First-principles data

compound	symmetry	system	method	remark	result
tetragonal Cs3NiF7(110) surface	P4/mbm, no. 127	top layer a half-occupied layer of Cs2F2, then Cs	r2SCAN+U	-	surface formation energy 0.23 J/m²
Zr3Rh2PdZn3	P-62m	-	DFT-r2SCAN	-	superconducting gap Δ 0.53 meV; relative width of the superconducting gap distribution 32 %; superconducting London penetration depth 74 nm; coherence length ξ 81 nm; phonon-enhanced Sommerfeld coefficient 24 mJ/(K² mol of formula units); density of states at the Fermi level for both spins 0.66 per eV per atom
orthorhombic InSiAs	Imm2, no. 44	-	r2SCAN+rVV10	-	atomic volume 25.1 A^3/atom
hexagonal Ti5ZnAl3	P6_3/mcm, no. 193	-	DFT-r2SCAN	-	net magnetic moment μ 0.00 μB per atom
amorphous Hf54La46 oxynitride with 15% N	-	-	r2SCAN+rVV10	a learned potential made the glass	mass density ρm 7.909 g/cc; modulus of elasticity in tension 108.703 GPa; mean cationic coordination number ⟨CN⟩ 6.317; average bond length 2.301 angstrom; ΔE_form -3.418 eV per atom
a-Ta0.39Zr0.33Hf0.28O2.2	-	-	r2SCAN+rVV10	a learned potential made the glass	mass density ρm 7.629 g/cc; modulus of elasticity in tension 126.487 GPa; mean cationic coordination number ⟨CN⟩ 6.297; average bond length 2.074 angstrom; ΔE_form -3.416 eV per atom
rock-salt MgO	-	Li-Ti pair (LiMg–TiMg)	DFT-r2SCAN	-	lowest energy found at a separation of 4.21 Å relative to the nearest-neighbor pair (charge state +1) 0.10 eV
YSc2In3Se6	C2/m	-	r2SCAN + spin-orbit coupling	The undoped crystal's own electrons and holes change the coefficient by 10 μV/K or more up to 10¹⁸ per cm³ at 600 K and up to 10¹⁹ at 900 K, and the second set's often at heavier doping and lower temperature too. Those values hang on the gap, and on giving electrons and holes the same relaxation time. r2SCAN usually makes a gap too narrow	intrinsic σ/τ along the most conductive axis at 300 K 0.00075 ×10¹⁸ per Ω m s; intrinsic σ/τ along the most conductive axis at 600 K 0.18 ×10¹⁸ per Ω m s; intrinsic σ/τ along the most conductive axis at 900 K 1.3 ×10¹⁸ per Ω m s; σ2/τ (undoped, 300 K) 0.00034 ×10¹⁸ per Ω m s; σ2/τ (undoped, 600 K) 0.081 ×10¹⁸ per Ω m s; σ2/τ (undoped, 900 K) 0.60 ×10¹⁸ per Ω m s
monoclinic K2MgZnSTe2	Cm, no. 8	using the K2ZnCdSTe2 cell parameters	DFT-PBEsol	-	static dielectric constant κ 10.4
hexagonal CsAgBrF	P6_3mc, no. 186	-	r2SCAN+rVV10	-	ΔHf -1.63 eV per atom
tetragonal KTlH2F4	I422, no. 97	-	B3LYP	-	lowest zone-center optical phonon frequency (negative if imaginary) 64.34 cm-1
tetragonal ordered Ge0.25Si0.75	P-4m2, no. 115	Ge interstitial (Ge(i))	the study of a defect in DD-RSH-CAM (with r2SCAN's lattice and size correction)	-	depth of the defect donor level below the conduction band edge (DD-RSH-CAM functional) 0.32 eV; DD-RSH-CAM depth of the defect's deepest level from the nearer band edge 0.32 eV
rhombohedral AlBN2	R3m, no. 160	(0001) in-plane biaxial strain of +3%	PET-MAD-S 1.6 (machine-learned potential)	-	elastic strain energy 25.00 meV per atom; mean biaxial stress (tension positive) 15.51 GPa
monoclinic Sc2O(TeO3)2	C2/c, no. 15	-	DFT-r2SCAN	-	convex hull distance ΔE_hull 80 meV per atom; crystal binding energy relative to isolated atoms 5.24 eV per atom; mass per unit volume 4.53 g/cc; E_form (SOC) -2.274 eV per atom
hafnon (HfSiO4)	-	La-Si pair (LaHf–SiHf)	PBE0	-	binding energy (positive = bound) for (La(Hf)-Si(Hf))^0 formed from La(Hf)^- + Si(Hf)^+ 0.81 eV; binding energy (positive = bound) for (La(Hf)-Si(Hf))^- formed from La(Hf)^- + Si(Hf)^0 0.34 eV; binding energy (positive = bound) for (La(Hf)-Si(Hf))^2- formed from La(Hf)^- + Si(Hf)^- 0.11 eV; binding energy (positive = bound) for (La(Hf)-Si(Hf))^3- formed from La(Hf)^- + Si(Hf)^2- -0.33 eV
Th2OsS	Cmcm	-	DFT-r2SCAN	-	mass per unit volume 12.03 g/cc; energy relative to competing phases 70 meV per atom; crystal binding energy relative to isolated atoms 6.90 eV per atom; total DOS at the Fermi energy 0.71 per eV per atom